r2SCAN predicts that Ac2O2Se (space group P-3m1) has a G of 45.8 GPa, a modulus of elasticity of 117 GPa, a negative ratio of transverse to axial strain of 0.28, a ρ of 8.10 g cm⁻³, a B of 88.5 GPa and a universal elastic anisotropy index of 0.22.

r2SCAN predicts that the (001) face of Zr2As3Se (space group P4mm) has a surface energy σ of 0.59 J/m².